Computed values

| Crystal | Symmetry | Case | Method | Result |
|---|---|---|---|---|
| Th4BC2 | I4/mmm | - | r2SCAN meta-GGA | ρ 10.73 g cm⁻³; energy relative to competing phases 114 meV atom⁻¹; E_coh 6.72 eV per atom; DOS at EF 0.78 per eV per atom |
| HfMoC2 | #164 | lattice fixed to that of MoVC2 | DFT (PBEsol) | DOS near EF (about ±0.2 eV) 0.646 states/eV per atom; Fermi-surface average of vF 3.239 10⁵ m/s |
| AgPN2 | #122 | - | DFT (PBEsol) | mean atomic volume 10.9 A^3/atom |
| GeAs2O4F2 | #15 | - | DFT (PBE) | formation energy -1.62 eV per atom |